Within r2SCAN, Ba4Pd2O (I4/mmm) is found to have a cell volume V of 449.3 Å³, a number of atoms in the cell of 14 and a volume per atom of 32.09 Å³.
Within HISS, trigonal Pt2Pd3Si4 (P3m1) is found to have a cell volume V of 141.5 Å³ and a number of formula units Z of 1.
Within PET-OMat-S (machine-learned potential), cubic ZrAgGa (F-43m) is found to have a cell volume V of 249.3 Å³ and a number of formula units Z of 4.
orthorhombic BaGaF5 (P212121) was studied in r2SCAN+rVV10, where its cell volume V (28 atoms) equals 379.4 Å³.
YMg2Au4Al (R-3m) was studied in r2SCAN, where its cell volume V (hexagonal axes) equals 452.9 Å³, its number of atoms in the cell equals 24 and its volume per atom equals 18.87 Å³.
Within PBE, tetragonal TiCuInAl (P4mm) is found to have a cell volume V of 66.03 Å³, a number of atoms in the cell of 4 and a volume per atom of 16.51 Å³.
Within HSE06, orthorhombic La3SnO2 (Fmmm) is found to have a cell volume V (Z = 4) of 564.6 Å³ and a volume per atom of 23.52 Å³.
Within vdW-DF3-opt2, tetragonal BaOsB (P4/nmm) is found to have a cell volume V of 155.0 Å³, a number of formula units Z of 2 and a volume per atom of 25.84 Å³.
tetragonal Hg3SeTe2 (I-4m2) was studied in r2SCAN+D3(BJ)-ATM, where its cell volume V (Z = 2) equals 395.9 Å³ and its volume per atom equals 32.99 Å³.
Within revPBE, hcp yttrium (P63/mmc) is found to have a cell volume V (2 atoms) of 67.17 Å³.
Within HSE06, orthorhombic LaLuVO5 (Pnma) is found to have a cell volume V (Z = 4) of 445.4 Å³.
Within LAK, trigonal CsGeO6I (P312) is found to have a cell volume V of 151.3 Å³ and a number of atoms in the cell of 9.